[MACE-MPA-0+D3(BJ) (machine-learned potential)] RbSc5Te8 [C2/m], -2% uniaxial strain along [100]: volume = 29.9 Å^3/atom
[r2SCAN meta-GGA] In2Rh [Cmcm]: net magnetization = 0.00 μ_B/atom
[r2SCAN+rVV10, against HSE06's band edges] BeCd4Te5 [I-4], Cu_Cd center: acceptor ionization energy = 0.60 eV, distance of the deepest charge transition level from the closer band edge = 0.60 eV
[r2SCAN meta-GGA] NaGdN4H8 [C2/c]: distance to the convex hull = 0.0 meV per atom, cohesive energy (E_coh) = 3.65 eV atom⁻¹, density = 2.94 g/cc
[r2SCAN meta-GGA] NbTaLaGe2 [I-4m2]: worst-axis resistivity scaling figure of merit ρ0 × λ = 55.7 ×10⁻¹⁶ Ω m²
[r2SCAN meta-GGA] Cu4Zr3 [I4/mmm]: reflectivity at 450 nm = 57 %, reflectivity at 550 nm = 55 %, reflectivity at 633 nm = 55 %, reflectivity at 650 nm = 56 %
[r2SCAN meta-GGA] pyrite-type MnS2: G (polycrystalline average) = 39.3 GPa, Young's modulus (isotropic average) = 98.4 GPa, polycrystalline Poisson's ratio ν = 0.253, stiffness matrix element C12 = 38.6 GPa, stiffness matrix element C13 = 38.6 GPa, stiffness matrix element C44 = 37.7 GPa
[r2SCAN meta-GGA] MoCrGa [I4mm]: ε′(633 nm) = 14, imaginary part of the dielectric function at 633 nm = 32